DFT results

## ordered VSe0.25S0.75 in #6
PBEsol+DMFT results
electronic heat capacity coefficient γ: 7.154 mJ/(mol K²)

## BaCa2LaNi in #123
PBEsol+DMFT results
electronic heat capacity coefficient γ: 9.515 mJ/(mol K²)

## RbSb2F7 in P21/c
r2SCAN+rVV10 results
vibrational entropy (50 K): 46 J/(mol K)
vibrational entropy (100 K): 116 J/(mol K)
vibrational entropy (200 K): 230 J/(mol K)
vibrational entropy (298 K): 313 J/(mol K)
vibrational entropy (600 K): 475 J/(mol K)
vibrational entropy (1000 K): 600 J/(mol K)

## Y4ScRh5 in #123
DFT-r2SCAN results
energy above hull: 18 meV/atom
cohesive energy: 5.67 eV/atom
states at Fermi level: 0.41 per eV per atom
unenhanced Sommerfeld coefficient: 9.7 mJ/(mol K²)
density: 7.90 g/cm³

## MnFe2B4 in #71
r2SCAN+DMFT at 600 K with a fixed double counting results
magnetic ions' share of the states at the poorer edge of the gap by DMFT, taken as 0 if there is no gap or a wide band sets it: 0.00 %
electronic heat capacity coefficient by DMFT: 69.37 mJ/(mol K²)

## Sr2Pd3ZnSi4 in #115
DFT-r2SCAN results
energy above hull: 36 meV/atom
cohesive energy: 4.24 eV/atom
states at Fermi level: 0.37 per eV per atom
unenhanced Sommerfeld coefficient: 8.8 mJ/(mol K²)
density: 6.02 g/cm³

## VSe2 in #160, under an applied pressure of 2 GPa
PBEsol+DMFT results
electronic heat capacity coefficient γ: 13.638 mJ/(mol K²)

## Ta2BSe2 in R-3m
r2SCAN+rVV10 results
energy above hull: 13 meV/atom
cohesive energy: 6.59 eV/atom
states at Fermi level: 0.30 per eV per atom
unenhanced Sommerfeld coefficient: 3.55 mJ/(mol K²)
density: 9.90 g/cm³
formation energy with spin-orbit coupling: -0.909 eV/atom

## In3Te4 in #166
r2SCAN+rVV10 results
density at 300 K: 6.43 g/cm³
static bulk modulus: 31 GPa
bulk modulus at 0 K: 30 GPa
bulk modulus at 300 K: 25 GPa
heat capacity at constant pressure at 300 K: 176.4 J/(mol K)
specific heat at 300 K: 0.206 J/(g K)

## half-Heusler LuPtBi
DFT-r2SCAN results
lowest optical phonon at the zone centre (negative if imaginary): 116.9 cm⁻¹
mean linear thermal expansion coefficient at 300 K: 9.678 10⁻⁶/K
mean Grüneisen parameter at 300 K: 1.801
heat capacity at constant pressure at 300 K: 74.46 J/(mol K)
entropy at 298.15 K: 131.70 J/(mol K)

## RbAcRhO3 in #12
DFT-r2SCAN results
energy above hull: 28 meV/atom
cohesive energy: 5.16 eV/atom
states at Fermi level: 0.13 per eV per atom
unenhanced Sommerfeld coefficient: 1.92 mJ/(mol K²)
density: 7.26 g/cm³
formation energy with spin-orbit coupling: -2.118 eV/atom

## Ti3FeAl3Ge2 in P-62m
DFT-r2SCAN results
energy above hull: 79 meV/atom
cohesive energy: 4.60 eV/atom
states at Fermi level: 0.47 per eV per atom
unenhanced Sommerfeld coefficient: 9.90 mJ/(mol K²)
density: 5.17 g/cm³

## Ce2Rh6P in #225
DFT-r2SCAN results
energy above hull: 0.0 meV/atom
cohesive energy: 5.78 eV/atom
states at Fermi level: 0.66 per eV per atom
unenhanced Sommerfeld coefficient: 13.86 mJ/(mol K²)
density: 10.38 g/cm³

## MgNbTeO6 in #163
DFT-r2SCAN results
energy above hull: 213 meV/atom
cohesive energy: 5.10 eV/atom
states at Fermi level: 0.09 per eV per atom
unenhanced Sommerfeld coefficient: 1.80 mJ/(mol K²)
density: 5.26 g/cm³
formation energy with spin-orbit coupling: -2.043 eV/atom

## Mg5Ni6Ge in #71
DFT-r2SCAN results
energy above hull: 90 meV/atom
cohesive energy: 3.52 eV/atom
states at Fermi level: 0.59 per eV per atom
unenhanced Sommerfeld coefficient: 16.7 mJ/(mol K²)
density: 5.66 g/cm³

## YNi2 in Fd-3m
PBEsol+DMFT results
electronic heat capacity coefficient γ: 3.093 mJ/(mol K²)